{"formula": "Al2CuFe2RhTi2", "sg": "P-4m2", "xc": "PET-OMat-S (machine-learned potential)", "elastic tensor component C44 [GPa]": 98.08, "ν_VRH": 0.278, "polycrystalline longitudinal sound velocity [km/s]": 6.468, "speed of sound (shear waves, polycrystal) [km/s]": 3.584, "Debye characteristic temperature from elastic data [K]": 503.8}